Cr$_{3}$O$_{6}$W in R-3, rhombohedral by r2SCAN+U → shear modulus 94 GPa, Young's modulus 238 GPa
Mn$_{9}$Ta$_{2}$Zr in R-3m, rhombohedral by DFT (r2SCAN) → shear modulus 86.4 GPa, Young's modulus 196 GPa, Poisson ratio 0.13, density 8.95 g/cm³, hydrostatic bulk modulus 89.2 GPa, universal anisotropy index 0.04
Cr$_{5}$O$_{14}$Sr$_{5}$ in R-3m, rhombohedral by r2SCAN+U → shear modulus 68 GPa
NO$_{5}$Sc$_{6}$ in C2/m, monoclinic by DFT (r2SCAN) → shear modulus 125 GPa, Young's modulus 309 GPa, Poisson ratio 0.23, density 4.55 g/cm³, hydrostatic bulk modulus 191 GPa, universal anisotropy index 0.21
B$_{2}$NiO$_{6}$Sn in R-3, rhombohedral by DFT (r2SCAN) → shear modulus 92 GPa, Young's modulus 236 GPa
L21 AlMnRh$_{2}$ by DFT (r2SCAN) → shear modulus 93.8 GPa, Young's modulus 243 GPa, Poisson ratio 0.30, density 8.79 g/cm³, hydrostatic bulk modulus 198 GPa, universal anisotropy index 0.48
FeMn$_{5}$ in C2/m, monoclinic by DFT (r2SCAN) → shear modulus 54.5 GPa, Young's modulus 136 GPa, Poisson ratio 0.25, density 6.82 g/cm³, hydrostatic bulk modulus 88.1 GPa, universal anisotropy index 3.4
Cu2ZnO4 in I41/amd by r2SCAN+U → shear modulus 40 GPa, Young's modulus 106 GPa
Ni$_{4}$P$_{2}$Yb in P4$_{2}$/mnm, tetragonal by DFT (r2SCAN) → shear modulus 83.1 GPa, Young's modulus 215 GPa, Poisson ratio 0.30, density 8.89 g/cm³, hydrostatic bulk modulus 175 GPa, universal anisotropy index 0.33
Ca$_{5}$Ga$_{2}$Pd in I4/mcm, tetragonal by DFT (r2SCAN) → shear modulus 10.8 GPa, Young's modulus 29.3 GPa, Poisson ratio 0.36, density 3.31 g/cm³, hydrostatic bulk modulus 35.5 GPa, universal anisotropy index 3.3
O$_{5}$Ti$_{3}$ in C2/m, monoclinic by DFT (r2SCAN) → shear modulus 82 GPa, Young's modulus 215 GPa
Hf3Mn2In3 in P-62m by DFT (r2SCAN) → shear modulus 49.1 GPa, Young's modulus 125 GPa, Poisson ratio 0.28, density 10.4 g/cm³, hydrostatic bulk modulus 91.5 GPa, universal anisotropy index 2.0
AsCdPSn in Cc, monoclinic by r2SCAN+rVV10 → shear modulus 28.2 GPa, Young's modulus 73.5 GPa, Poisson ratio 0.30, density 5.27 g/cm³, hydrostatic bulk modulus 62.4 GPa, universal anisotropy index 0.76
YPt4Zn2Al in R-3m by DFT (r2SCAN) → shear modulus 36.6 GPa, Young's modulus 101 GPa, Poisson ratio 0.38, density 12.9 g/cm³, hydrostatic bulk modulus 124 GPa, universal anisotropy index 1.6
HgSSn in Cmcm, orthorhombic by r2SCAN+rVV10 → shear modulus 10.6 GPa, Young's modulus 28.0 GPa, Poisson ratio 0.33, density 7.42 g/cm³, hydrostatic bulk modulus 24.5 GPa, universal anisotropy index 3.4
CuInGeSe4 in I-4 by r2SCAN+rVV10 → shear modulus 20.3 GPa, Young's modulus 52.2 GPa, Poisson ratio 0.28, density 5.35 g/cm³, hydrostatic bulk modulus 39.9 GPa, universal anisotropy index 1.3
MoO$_{5}$V in Cc, monoclinic by r2SCAN+U → shear modulus 28 GPa, Young's modulus 68 GPa
ilmenite KO$_{3}$Sb by DFT (r2SCAN) → shear modulus 36.9 GPa, Young's modulus 95.4 GPa, Poisson ratio 0.29, density 4.50 g/cm³, hydrostatic bulk modulus 70.3 GPa, universal anisotropy index 1.5
Ca$_{5}$S$_{8}$Y$_{3}$ in R-3m, rhombohedral by DFT (r2SCAN) → shear modulus 50.5 GPa, Young's modulus 123 GPa, Poisson ratio 0.22, density 3.40 g/cm³, hydrostatic bulk modulus 74.2 GPa, universal anisotropy index 0.61
Hf3Pd2In3 in P-62m by DFT (r2SCAN) → shear modulus 49.9 GPa, Young's modulus 132 GPa, Poisson ratio 0.32, density 11.3 g/cm³, hydrostatic bulk modulus 124 GPa, universal anisotropy index 0.74
Al$_{3}$Au$_{4}$Ca$_{2}$Mg in P-4m2, tetragonal by DFT (r2SCAN) → shear modulus 17.6 GPa, Young's modulus 49.3 GPa, Poisson ratio 0.40, density 7.80 g/cm³, hydrostatic bulk modulus 79.1 GPa, universal anisotropy index 0.98
Mn6Co5Ga in Cmmm by DFT (r2SCAN) → shear modulus 99.9 GPa, Young's modulus 246 GPa, Poisson ratio 0.23, density 7.82 g/cm³, hydrostatic bulk modulus 152 GPa, universal anisotropy index 0.65
Pr$_{3}$Si$_{2}$ in R-3, rhombohedral by DFT (PBEsol) → shear modulus 12 GPa, Young's modulus 34 GPa
Ir$_{2}$TaV$_{5}$ in P-4m2, tetragonal by DFT (r2SCAN) → shear modulus 131 GPa, Young's modulus 336 GPa, Poisson ratio 0.28, density 12.1 g/cm³, hydrostatic bulk modulus 254 GPa, universal anisotropy index 0.27